DFT results

DFT (r2SCAN) gives TiLa$_2$CaO$_6$ [C2/m] a unit cell volume (Z = 2) of 271.4 Å³ and a volume per atom of 13.57 Å³.

DFT (r2SCAN) predicts that TlCaSbBr$_5$Cl [P1] has a unit cell volume of 328.4 Å³, a number of atoms in the cell of 9 and a volume per atom of 36.49 Å³.

DFT (r2SCAN) predicts that AgHfSc$_4$ [P4/mmm] has a unit cell volume of 137.1 Å³, a number of atoms in the cell of 6 and a volume per atom of 22.85 Å³.

PET-MAD-S 1.6 (machine-learned potential) gives AgSrBa [I4mm] a unit cell volume (Z = 2) of 242.5 Å³.

DFT (r2SCAN) predicts that Bi$_2$Hg [P$\bar{3}$m1] (remark: doubtful: it relaxed to a cell whose proportions differ from the given one's by over 8%) has a unit cell volume (Z = 1) of 102.6 Å³.

DFT (PBEsol) gives Fe$_2$La$_3$Sb$_3$O$_{14}$ [R$\bar{3}$m] a unit cell volume (hexagonal axes) of 863.6 Å³ and a number of formula units Z of 3.

DFT (r2SCAN) predicts that WNb [P4/nmm] has a unit cell volume (4 atoms) of 67.29 Å³.

DFT (r2SCAN) predicts that NaMn2SbTe [P4mm] has a unit cell volume of 146.5 Å³ and a number of formula units Z of 1.

DFT (r2SCAN) gives MgScSi [Pnma] a unit cell volume of 228.5 Å³ and a number of atoms in the cell of 12.

DFT (PBEsol) predicts that potassium auride oxide [Pm$\bar{3}$m] has a unit cell volume (5 atoms) of 138.8 Å³.

r2SCAN+rVV10 gives SnCoNiCuS$_4$ [P2$_1$] a unit cell volume (Z = 2) of 300.3 Å³.

SevenNet-0 (machine-learned potential) predicts that Ga$_3$AlCd$_4$As$_4$S$_4$ [R3m] has a unit cell volume (hexagonal axes) of 1187 Å³ and a number of formula units Z of 3.

MACE-MPA-0 (machine-learned potential) predicts that Zn$_3$NiIr$_2$Ti$_3$ [P$\bar{6}$2m] has a unit cell volume of 131.4 Å³ and a number of atoms in the cell of 9.

DFT (r2SCAN) predicts that ordered Rb$_2$S$_{0.5}$Se$_{0.5}$ [R$\bar{3}$m] has a unit cell volume (hexagonal axes) of 742.3 Å³ and a number of atoms in the cell of 18.

r2SCAN+U gives Cr$_4$Na$_3$O$_{12}$ [R3] a unit cell volume (hexagonal axes, 57 atoms) of 767.2 Å³.

hybrid DFT (HSE06) gives Cd$_3$MgSe$_4$ [P$\bar{4}$3m] a unit cell volume of 226.1 Å³ and a number of formula units Z of 1.